NiRhCu2 (P4mm, no. 99)
functional: r2SCAN
mean atoms-in-molecules (AIM) basin volume for Ni: 10.8 Å^3
mean atoms-in-molecules (AIM) basin volume for Rh: 14.4 Å^3
mean atoms-in-molecules (AIM) basin volume for Cu: 11.3 Å^3

Sr2IrPtZn6 (Fm-3m, no. 225)
functional: r2SCAN
mean atoms-in-molecules (AIM) basin volume for Sr: 21.2 Å^3
mean atoms-in-molecules (AIM) basin volume for Ir: 27.0 Å^3
mean atoms-in-molecules (AIM) basin volume for Pt: 27.2 Å^3
mean atoms-in-molecules (AIM) basin volume for Zn: 21.1 Å^3

Tl2TiI4Cl2 (C2/m)
functional: r²SCAN+rVV10
mean atoms-in-molecules (AIM) basin volume for Tl: 32.0 Å^3
mean atoms-in-molecules (AIM) basin volume for Ti: 9.6 Å^3
mean atoms-in-molecules (AIM) basin volume for I: 42.2 Å^3
mean atoms-in-molecules (AIM) basin volume for Cl: 28.4 Å^3

HfTaFe2 (P4/mmm, no. 123)
functional: r2SCAN
mean atoms-in-molecules (AIM) basin volume for Hf: 13.9 Å^3
mean atoms-in-molecules (AIM) basin volume for Ta: 14.8 Å^3
mean atoms-in-molecules (AIM) basin volume for Fe: 15.4 Å^3

CsLiThO3 (Cmcm, no. 63)
functional: r2SCAN
mean atoms-in-molecules (AIM) basin volume for Cs: 35.3 Å^3
mean atoms-in-molecules (AIM) basin volume for Li: 3.0 Å^3
mean atoms-in-molecules (AIM) basin volume for Th: 19.1 Å^3
mean atoms-in-molecules (AIM) basin volume for O: 18.1 Å^3

TlLaCl4 (Pnma, no. 62)
functional: r²SCAN+rVV10
mean atoms-in-molecules (AIM) basin volume for Tl: 29.9 Å^3
mean atoms-in-molecules (AIM) basin volume for La: 19.7 Å^3
mean atoms-in-molecules (AIM) basin volume for Cl: 27.7 Å^3

Am2ON (R-3m, no. 166)
functional: r2SCAN
mean atoms-in-molecules (AIM) basin volume for Am: 18.9 Å^3
mean atoms-in-molecules (AIM) basin volume for O: 12.4 Å^3
mean atoms-in-molecules (AIM) basin volume for N: 13.6 Å^3

PtTi4S8 (C2/m, no. 12)
functional: r2SCAN
mean atoms-in-molecules (AIM) basin volume for Pt: 17.0 Å^3
mean atoms-in-molecules (AIM) basin volume for Ti: 8.9 Å^3
mean atoms-in-molecules (AIM) basin volume for S: 23.0 Å^3

Sr3PdAu2 (Cmmm)
functional: r2SCAN
mean atoms-in-molecules (AIM) basin volume for Sr: 19.3 Å^3
mean atoms-in-molecules (AIM) basin volume for Pd: 33.2 Å^3
mean atoms-in-molecules (AIM) basin volume for Au: 35.0 Å^3

Y2Pd3AgAl4 (P-4m2, no. 115)
functional: r2SCAN
mean atoms-in-molecules (AIM) basin volume for Y: 16.4 Å^3
mean atoms-in-molecules (AIM) basin volume for Pd: 30.1 Å^3
mean atoms-in-molecules (AIM) basin volume for Ag: 24.4 Å^3
mean atoms-in-molecules (AIM) basin volume for Al: 9.9 Å^3

Pd7InBi2As2 (C2/m, no. 12)
functional: r2SCAN
mean atoms-in-molecules (AIM) basin volume for Pd: 18.1 Å^3
mean atoms-in-molecules (AIM) basin volume for In: 15.0 Å^3
mean atoms-in-molecules (AIM) basin volume for Bi: 25.5 Å^3
mean atoms-in-molecules (AIM) basin volume for As: 19.2 Å^3

Zn5Ga2Al2 (Imma)
functional: r2SCAN
mean atoms-in-molecules (AIM) basin volume for Zn: 16.8 Å^3
mean atoms-in-molecules (AIM) basin volume for Ga: 17.8 Å^3
mean atoms-in-molecules (AIM) basin volume for Al: 13.1 Å^3